First-principles data

## monoclinic Cu2UO2(AsO4)2 (C2/m, No. 12)
r²SCAN+U results
sizes of spin moments (with spin-orbit coupling, Cu): 0.74 μB

## glassy Al2O3, beryllium-on-aluminum substitution
DFT-HSE06 results
remark: this method failed its lab check; a learned potential made the glass; the carrier often lies away from the defect
standard deviation over sites of the transition level above valence band (0/-1): 0.16 eV

## tetragonal Sr3Sn4Bi (I4/mcm, No. 140)
DFT-r2SCAN results
width of hyperbolic range: 0.00 eV
mean interband ε2 from 800 to 2500 nm: 23

## triclinic C22H30MnN12O8 (P-1, No. 2)
r²SCAN+rVV10 results
magnetic moment: 0.07 μB/atom

## tetragonal ScTe4 (P4/mcc, No. 124)
DFT-r2SCAN results
electron phonon coupling lambda: 0.64
three lowest branches share of lambda: 21 %
superconducting temperature: 2.0 K
superconducting temperature anisotropic: 2.1 K
superconducting temperature by McMillan's formula: 2.3 K
superconducting temperature by Allen and Dynes formula: 2.3 K

## orthorhombic Y2Ga4ScAlN8 (Amm2, No. 38), -3% uniaxial strain along [001], other dimensions held
DD-r²SCANH results
calculated band gap: 3.02 eV

## LaAuOTe (Cmme)
DFT-r2SCAN results
highest polar longitudinal frequency: 496 cm-1

## rhombohedral (CH6N3)(BF4) (R3m, No. 160)
r²SCAN+rVV10 shifted to the HSE06 gap results
onset of direct absorption at 1 per μm: 7.40 eV
calculated onset above band gap: 0.05 eV
onset of direct absorption at 10 per μm: 7.41 eV
direct absorption at 589 nm: 0.00 per μm
efficiency of an ideal solar cell 0.5 μm thick by direct absorption: 0.0 %